First-principles data

Within DFT-r2SCAN, beta-Ga2Se3 is found to have an average static dielectric constant of 10.5, an average polar phonon energy of 26 meV and a mean phonon frequency of 20 meV.
Ba2PdHfO6 [Fm-3m] was studied in DFT-r2SCAN, where its average static dielectric constant equals 22.6, its average polar phonon energy equals 64 meV and its mean phonon frequency equals 38 meV.
Within DFT-r2SCAN, In2S3 [R-3c] is found to have an average static dielectric constant of 18.8, an average polar phonon energy of 35 meV and a mean phonon frequency of 23 meV. Experimentally, In2S3 (β, I41/amd) has a static permittivity of 13.5 (300 K, n-type).